First-principles data

Meep, on r2SCAN with the gap of HSE06 predicts that NaNbSiO5 (P21/c, #14) has a WGP extinction ratio at 193 nm of 57.6 dB and a wire-grid transmittance T at λ = 193 nm of 28 %.